| Compound | Symmetry | Theory | Remark | Result |
|---|---|---|---|---|
| monoclinic ordered Zn$_{0.75}$Hg$_{0.25}$Se | Cm | Stillinger-Weber (force field) | - | unit cell volume 384.0 Å³; number of atoms in the cell 16; volume per atom 24.00 Å³ |
| trigonal HfSiC$_2$ | P3m1 | MACE-MPA-0 (machine-learned potential) | doubtful: it relaxed to a cell whose proportions differ from the given one's by over 8% | conventional cell volume 52.10 Å³; number of atoms in the cell 4 |
| β-nickel monohydride | - | r2SCAN | - | unit-cell volume 50.04 Å³; number of atoms in the cell 8 |
| monoclinic Ca$_6$Sb$_3$As | P2$_1$/c | r2SCAN+rVV10 | - | unit cell volume 666.2 Å³; number of formula units Z 2 |
| tetragonal MnBaP | P4/nmm | r2SCAN | doubtful | volume of the conventional unit cell (Z = 2) 153.4 Å³ |
| InSc3AlN5 | R3m | MACE-MPA-0 (machine-learned potential) | - | cell volume V (hexagonal axes) 335.9 Å³; number of atoms in the cell 30; volume per atom 11.20 Å³ |
| orthorhombic Pd$_4$GeSi | Pmmn | PBE | - | cell volume V 178.8 Å³; number of formula units Z 2 |
| orthorhombic Nb$_3$TaO$_8$F$_4$ | Pmm2 | HSE06 | - | cell volume 240.8 Å³; number of formula units Z 1 |
| orthorhombic Na$_2$RbBO$_3$ | Pmmn | r2SCAN+rVV10 | - | cell volume (Z = 2) 256.5 Å³; volume per atom 18.32 Å³ |
| rock-salt titanium(III) nitride | Fm$\bar{3}$m | PBE | - | unit-cell volume (Z = 4) 76.88 Å³; volume per atom 9.610 Å³ |
| pyrite-type magnesium ditelluride | - | r2SCAN+rVV10 | - | unit-cell volume (12 atoms) 349.4 Å³ |
| hexagonal Sc$_5$P$_3$ | P6$_3$/mcm | r2SCAN+rVV10 | - | cell volume V 285.3 Å³; number of atoms in the cell 16 |
| rhombohedral ordered Mg$_{0.5}$Zn$_{0.5}$O | R$\bar{3}$m | LDA | - | unit cell volume (hexagonal axes) 112.4 Å³; number of atoms in the cell 12 |
| tetragonal CdBeO$_2$ | P$\bar{4}$m2 | N12 | - | cell volume V 42.34 Å³; number of atoms in the cell 4 |
| rhombohedral PtCoF$_6$ | R$\bar{3}$ | PBEsol | - | cell volume (hexagonal axes, 24 atoms) 293.8 Å³ |
| monoclinic GaAgSSe | Pm | PBEsol | - | unit cell volume 150.3 Å³; number of atoms in the cell 8 |
| cubic Au$_3$As | Pm$\bar{3}$m | PBE+D3 | - | volume of the unit cell (4 atoms) 70.52 Å³; volume per atom 17.63 Å³ |
| trigonal Sn$_4$Ir | P3$_1$21 | r2SCAN | - | cell volume V 349.9 Å³; number of formula units Z 3 |
| monoclinic WSn$_3$Te$_3$Se$_2$ | Pc | HSE06+D3 | - | unit cell volume (36 atoms) 933.1 Å³ |
| CaGaSiH | P3m1 | r2SCAN+rVV10 | - | cell volume 67.32 Å³; number of atoms in the cell 4 |
| trigonal Nb$_4$Ba$_5$O$_{15}$ | P$\bar{3}$m1 | HSEsol | - | unit cell volume 333.6 Å³; number of formula units Z 1 |
| rhombohedral NaCsBC$_3$ | R$\bar{3}$m | r2SCAN+rVV10 | - | volume of the conventional unit cell (hexagonal axes, Z = 6) 1137 Å³; volume per atom 31.59 Å³ |
| cubic KVF$_6$ (potassium hexafluorovanadate(V)) | Fm$\bar{3}$m | r2SCAN+U | - | volume of the conventional unit cell (32 atoms) 693.8 Å³ |
| monoclinic FeMoB$_8$ | C2/m | PET-OMat-S (machine-learned potential) | - | cell volume (Z = 2) 159.0 Å³ |
| CaFeO2 | R-3m | r2SCAN | - | unit cell volume (hexagonal axes, 12 atoms) 138.6 Å³ |
| trigonal BeMgSe$_2$ | P3m1 | PET-MAD-S 1.6 (machine-learned potential) | - | cell volume V (Z = 1) 86.58 Å³ |
| tetragonal Ga$_2$BiLuO$_6$ | P4/mmm | PBEsol | - | cell volume 111.0 Å³; number of atoms in the cell 10 |
| hexagonal PbSi$_3$ | P$\bar{6}$m2 | r2SCAN | - | unit cell volume (Z = 2) 195.2 Å³; volume per atom 24.40 Å³ |
| rhombohedral NiNb$_7$ | R$\bar{3}$m | PBEsol | - | unit cell volume (hexagonal axes) 800.0 Å³; number of formula units Z 6 |
| rhombohedral ErCsS$_2$ | R$\bar{3}$m | MACE-MPA-0 (machine-learned potential) | - | cell volume V (hexagonal axes, 12 atoms) 346.9 Å³; volume per atom 28.91 Å³ |
| arsenolite (As4O6) | Fd-3m | HSE06+D3 | - | volume of the conventional unit cell (Z = 8) 1295 Å³ |
| Mn10Ir16P3 | Cmmm | r2SCAN | - | volume of the unit cell (Z = 2) 796.3 Å³ |